DFT results

Calculations on As2BaLi2 [I4/mmm, tetragonal] with DD-RSH-CAM with spin-orbit coupling yield a calculated energy gap of 0.7 eV.